Calculated properties

1. hexagonal CeCd3P3 (P63/mmc): r2SCAN shifted to the HSE06 gap refractive index at long wavelengths 3.28, electronic permittivity 10.8, refractive index at 589 nm 4.00, birefringence at long wavelengths 0.148, birefringence at 589 nm 0.165, onset of direct absorption at 1 per μm 1.20 eV
2. tetragonal Zr3SiO8 (I-42m), aluminum on the zirconium site (AlZr), Wyckoff 4d, x = 0, y = 0.5, z = 0.25: HSE06 (remark: further charges may be stable) transition level above valence band (+1/-1) 0.73 eV, transition level below conduction band (+1/-1) 4.93 eV
3. YRh2 on N-terminated diamond(110): r2SCAN interface energy 5.90 J/m²
4. monoclinic Zr2ON2 (C2/m): r2SCAN energy above hull 89 meV/atom, cohesive energy 7.08 eV/atom, density 5.35 g/cm³
5. monoclinic MnNbOF5·4H2O (P21): r2SCAN+U+rVV10 mean Bader basin volume (Mn) 10.1 Å³, mean Bader basin volume (Nb) 9.0 Å³, mean Bader basin volume (O) 17.5 Å³, mean Bader basin volume (H) 1.9 Å³, mean Bader basin volume (F) 15.4 Å³
6. Cr2Si (I4/mcm), (111) surface: r2SCAN surface energy 1.79 J/m²
7. tetragonal PtAu5Zn8 (I-4): r2SCAN absorption of a small sphere in water (400 to 700 nm) 12 μm²/μm³, absorption of a small sphere in water (700 to 1350 nm) 1.8 μm²/μm³
8. monoclinic Sc5Ge2 (C2/c): r2SCAN shear modulus 43 GPa